Calculated properties

r²SCAN+rVV10 run on monoclinic TaVSe4 [C2/m] finished: electronic density of states N(EF) with SO coupling = 0.19 per eV per atom
DFT (r2SCAN) run on Ca2ScRuO6 [P21/c], (010) surface, ending in O over O and Ca, from the bulk band edges finished: surface electron affinity = 4.91 eV
r²SCAN + spin-orbit coupling run on ZrGeO4 [I41/amd], holes finished: thermoelectric power (TEP) at 900 K with doping of 1e+18 per cubic centimetre = 856 μV K⁻¹, thermoelectric power (TEP) at 900 K with doping of 1e+19 per cubic centimetre = 658 μV K⁻¹, thermoelectric power (TEP) at 900 K with doping of 1e+20 per cubic centimetre = 460 μV K⁻¹, thermoelectric power (TEP) at 900 K with doping of 1e+21 per cubic centimetre = 265 μV K⁻¹
r²SCAN+rVV10 shifted to the HSE06 gap run on monoclinic C8H12I2 [C2/c] finished: n(0) = 1.84, ε_inf = 3.39, refractive index at 589 nm = 1.90, long-wavelength birefringence = 0.121, birefringence (λ = 589 nm) = 0.147, νd = 20
DFT (r2SCAN) run on orthorhombic Nb3RuIr2 [Cmmm] finished: average interband ε₂ between 800 and 2500 nm = 20
r²SCAN+D3(BJ) run on rhombohedral Bi2Sb2Se3Te3 [R-3m], R-3m ordered phase, 0% dissimilar pairs finished: average volume per atom = 30.8 A^3/atom
DFT-PBEsol run on α-SnS [Pnma], +2.4% biaxial strain in the (010) plane, other dimensions held (remark: doubtful: it relaxed to a cell whose proportions differ from the given one's by over 8%) finished: lowest optical-branch frequency at the BZ center (negative for an imaginary mode) = 35.37 cm-1
r²SCAN + spin-orbit coupling run on monoclinic La2PdS3 [C2/c] finished: intrinsic electrical conductivity in the most conductive direction divided by the relaxation time at 900 K = 0.0057 ×10¹⁸ per Ω m s, intrinsic conductivity per relaxation time σ/τ at 900 K along the second most conductive axis = 0.0020 ×10¹⁸ per Ω m s, undoped conductivity-to-relaxation-time ratio in the third most conductive principal direction at 900 K = 0.0012 ×10¹⁸ per Ω m s
PET-OMat-S (machine-learned potential) run on monoclinic Ag2CdSiS3Te [Pm] finished: average volume per atom = 25.1 A^3/atom
r²SCAN with HSE06 band edges run on monoclinic NaPbB5O9 [P2_1/c], interstitial hydrogen (H_i), optimal growth conditions for forming the defect finished: defect formation energy of the +1 charge state for EF at the valence band edge = -1.90 eV, defect formation energy of the 0 charge state for EF at the valence band edge = 2.83 eV, defect formation energy of the -1 charge state for EF at the valence band edge = 5.64 eV
HSE06 + spin-orbit coupling run on orthorhombic BaCaGe [Pnma] finished: undoped a-axis Seebeck coefficient at 600 K = -66 μV K⁻¹, b-axis Seebeck coefficient αb (undoped, T = 600 K) = -390 μV K⁻¹, b-axis Seebeck coefficient αb (undoped, T = 900 K) = -280 μV K⁻¹, intrinsic Scc(600 K) = -509 μV K⁻¹, intrinsic Scc(900 K) = -345 μV K⁻¹
r²SCAN+rVV10 run on monoclinic C7H2NBr2Cl [P2_1/m] finished: per-axis rms displacement of C atoms from equilibrium at 0 K = 0.064 Å, per-axis rms displacement of H atoms from equilibrium at 0 K = 0.136 Å, per-axis rms displacement of N atoms from equilibrium at 0 K = 0.085 Å, per-axis rms displacement of Br atoms from equilibrium at 0 K = 0.056 Å, per-axis rms displacement of Cl atoms from equilibrium at 0 K = 0.065 Å